{"compound": "Ag8 K1 Lu1 Sb4", "space_group": "C2/m, #12", "method": "DFT (PBE)", "volume of the conventional unit cell [Å³]": 639.7, "number of atoms in the cell": 28}
{"compound": "NiIn2O5", "space_group": "R-3", "method": "r2SCAN+U", "volume of the conventional unit cell (hexagonal axes, Z = 12) [Å³]": 1107}
{"compound": "S1 Se1 Ti2", "space_group": "Imm2, #44", "method": "PET-OMAD-S (machine-learned potential)", "volume of the conventional unit cell [Å³]": 123.2, "number of formula units Z": 2, "volume per atom [Å³]": 15.40}
{"compound": "Al2 Ge1 Mn1", "space_group": "P6_3/mmc, #194", "method": "DFT (PBEsol)", "volume of the conventional unit cell (8 atoms) [Å³]": 113.9, "volume per atom [Å³]": 14.23}
{"compound": "Al7 As6 In1 N2", "space_group": "Pmm2, #25", "method": "PET-OMAD-S (machine-learned potential)", "volume of the conventional unit cell [Å³]": 314.7, "number of formula units Z": 1}
{"compound": "Al2 Li3", "space_group": "R-3m, #166", "method": "MS2", "volume of the conventional unit cell (hexagonal axes, Z = 3) [Å³]": 238.7}
{"compound": "Al1 Ni3", "space_group": "Pmmn, #59", "method": "r2SCAN+rVV10", "volume of the conventional unit cell [Å³]": 87.16, "number of atoms in the cell": 8}
{"compound": "monoclinic InGaO3", "space_group": "C2/m, #12", "method": "PET-OMat-S (machine-learned potential)", "volume of the conventional unit cell [Å³]": 257.3, "number of atoms in the cell": 20, "volume per atom [Å³]": 12.86}
{"compound": "Bi1 Nb1 Ru1", "space_group": "I4/mmm, #139", "method": "r2SCAN+rVV10", "volume of the conventional unit cell (12 atoms) [Å³]": 262.2}
{"compound": "α-Sn", "space_group": "Fd-3m", "method": "r2SCAN+rVV10", "volume of the conventional unit cell (8 atoms) [Å³]": 278.7}
{"compound": "B2 Ba1 Ge1 O6", "space_group": "R-3, #148", "method": "DFT (PBEsol)", "volume of the conventional unit cell (hexagonal axes, 30 atoms) [Å³]": 350.4}
{"compound": "Ba5In", "space_group": "P4/mmm", "method": "DFT (PBEsol)", "volume of the conventional unit cell (6 atoms) [Å³]": 305.9}
{"compound": "As1 Na1 S2", "space_group": "P2_1/c, #14", "method": "DFT (r2SCAN)", "volume of the conventional unit cell (Z = 4) [Å³]": 377.1}
{"compound": "B4 Mn1", "space_group": "Immm, #71", "method": "DFT (r2SCAN)", "volume of the conventional unit cell (10 atoms) [Å³]": 72.78}
{"compound": "Pd6Al2Si", "space_group": "P-62m", "method": "DFT (r2SCAN)", "volume of the conventional unit cell [Å³]": 129.7, "number of formula units Z": 1}
{"compound": "Ba1 Br1 Ca1 Sb1", "space_group": "R-3m, #166", "method": "PET-OMat-S (machine-learned potential)", "volume of the conventional unit cell (hexagonal axes) [Å³]": 947.6, "number of formula units Z": 6}
{"compound": "Ga2NAs", "space_group": "P3m1", "method": "PET-OMAD-S (machine-learned potential)", "volume of the conventional unit cell [Å³]": 66.63, "number of atoms in the cell": 4}
{"compound": "As2 O6 Pd1 Sr1", "space_group": "R3m, #160", "method": "DFT-LDA", "volume of the conventional unit cell (hexagonal axes) [Å³]": 472.2, "number of atoms in the cell": 30, "volume per atom [Å³]": 15.74}
{"compound": "Hf3 O8 Sn1", "space_group": "P-43m, #215", "method": "PET-OMAD-S+D3(BJ) (machine-learned potential)", "volume of the conventional unit cell (12 atoms) [Å³]": 129.0}
{"compound": "Li4U3Bi4", "space_group": "P-3m1", "method": "DFT (PBE)", "volume of the conventional unit cell (Z = 1) [Å³]": 288.8, "volume per atom [Å³]": 26.25}
{"compound": "CV2", "space_group": "P-3m1", "method": "DFT (PBEsol)", "volume of the conventional unit cell (3 atoms) [Å³]": 31.77, "volume per atom [Å³]": 10.59}
{"compound": "H1 Hg1 S1", "space_group": "P2_1/c, #14", "method": "r2SCAN+rVV10", "volume of the conventional unit cell [Å³]": 236.3, "number of formula units Z": 4}
{"compound": "Ir1 Pd1 Zr6", "space_group": "I4/mmm, #139", "method": "hybrid DFT (HSE06)", "volume of the conventional unit cell (16 atoms) [Å³]": 327.2}
{"compound": "Ni3 Pd1 Y4", "space_group": "Pmm2, #25", "method": "DFT (r2SCAN)", "volume of the conventional unit cell (8 atoms) [Å³]": 165.1}